{"formula": "trigonal MgTi3S6", "sg": "No. 164", "xc": "r²SCAN+rVV10", "states at the Fermi level per eV per atom of its element (Ti 3d)": 0.80, "states at the Fermi level per eV per atom of its element (S 3p)": 0.060}
{"formula": "orthorhombic WCoIr2", "sg": "No. 38", "xc": "r²SCAN", "states at the Fermi level per eV per atom of its element (W 5d)": 0.36, "states at the Fermi level per eV per atom of its element (Co 3d)": 0.52, "states at the Fermi level per eV per atom of its element (Ir 5d)": 0.44}
{"formula": "Lu2Rh3Cd", "sg": "P-3m1", "xc": "r²SCAN", "states at the Fermi level per eV per atom of its element (Lu 5d)": 0.19, "states at the Fermi level per eV per atom of its element (Lu 4f)": 0.002, "states at the Fermi level per eV per atom of its element (Rh 4d)": 0.12, "states at the Fermi level per eV per atom of its element (Cd 4d)": 0.006}
{"formula": "cubic Ni5AlSe8", "sg": "No. 216", "xc": "r²SCAN", "states at the Fermi level per eV per atom of its element (Al 3p)": 0.031, "states at the Fermi level per eV per atom of its element (Ni 3d)": 0.41, "states at the Fermi level per eV per atom of its element (Se 4p)": 0.32}
{"formula": "tetragonal NbMnIr2", "sg": "No. 123", "xc": "r²SCAN", "states at the Fermi level per eV per atom of its element (Nb 4d)": 0.80, "states at the Fermi level per eV per atom of its element (Mn 3d)": 0.84, "states at the Fermi level per eV per atom of its element (Ir 5d)": 0.40}
{"formula": "Nb4BTe5", "sg": "C2/m", "xc": "r²SCAN", "states at the Fermi level per eV per atom of its element (Nb 4d)": 0.47, "states at the Fermi level per eV per atom of its element (B 2p)": 0.030, "states at the Fermi level per eV per atom of its element (Te 5s)": 0.007, "states at the Fermi level per eV per atom of its element (Te 5p)": 0.16}
{"formula": "monoclinic CaHf5N6", "sg": "No. 12", "xc": "r²SCAN", "states at the Fermi level per eV per atom of its element (Ca 3d)": 0.11, "states at the Fermi level per eV per atom of its element (Hf 5d)": 0.42, "states at the Fermi level per eV per atom of its element (N 2p)": 0.087}
{"formula": "orthorhombic CaAu2In2", "sg": "No. 62", "xc": "r²SCAN", "states at the Fermi level per eV per atom of its element (Ca 3d)": 0.32, "states at the Fermi level per eV per atom of its element (Au 5d)": 0.074, "states at the Fermi level per eV per atom of its element (In 5s)": 0.059, "states at the Fermi level per eV per atom of its element (In 5p)": 0.47}
{"formula": "NiRh2Ir8", "sg": "C2/m", "xc": "r²SCAN", "states at the Fermi level per eV per atom of its element (Ni 3d)": 1.18, "states at the Fermi level per eV per atom of its element (Rh 4d)": 1.05, "states at the Fermi level per eV per atom of its element (Ir 5d)": 0.88}
{"formula": "Sc3PS2", "sg": "Immm", "xc": "r²SCAN", "states at the Fermi level per eV per atom of its element (Sc 3d)": 0.72, "states at the Fermi level per eV per atom of its element (P 3p)": 0.064, "states at the Fermi level per eV per atom of its element (S 3p)": 0.061}
{"formula": "rhombohedral Ti7Co6", "sg": "No. 166", "xc": "r²SCAN", "states at the Fermi level per eV per atom of its element (Ti 3d)": 0.75, "states at the Fermi level per eV per atom of its element (Co 3d)": 0.67}
{"formula": "hexagonal Mg2CuIn", "sg": "No. 194", "xc": "r²SCAN", "states at the Fermi level per eV per atom of its element (Cu 3d)": 0.067, "states at the Fermi level per eV per atom of its element (In 5s)": 0.036, "states at the Fermi level per eV per atom of its element (In 5p)": 0.46}